DFT results

1. orthorhombic HfCrSi (#62): LDA unit cell volume 172.4 Å³, number of atoms in the cell 12
2. orthorhombic LaSO (#64): LDA cell volume 447.3 Å³, number of formula units Z 8
3. hexagonal YAgIn (#187): r2SCAN volume of the conventional unit cell (3 atoms) 70.71 Å³
4. monoclinic InGaTe₂S (#8): rVV10 volume of the unit cell (20 atoms) 599.7 Å³, volume per atom 29.98 Å³
5. rhombohedral Y₂Rh₃Si (#166): PET-OMat-S (machine-learned potential) unit cell volume (hexagonal axes) 315.0 Å³, number of atoms in the cell 18
6. LuMo5 (P4/mmm): r2SCAN unit cell volume 101.8 Å³, number of atoms in the cell 6
7. α-CuMoO₄: r2SCAN unit cell volume (Z = 6) 519.5 Å³
8. orthorhombic SmCoGa₂ (#65): r2SCAN conventional cell volume 296.8 Å³, number of atoms in the cell 16